DFT results

r2SCAN, from the optical spectrum run on Ta5GaSn2 (I4/mcm) finished: Drude plasma energy ħω_p = 3.14 eV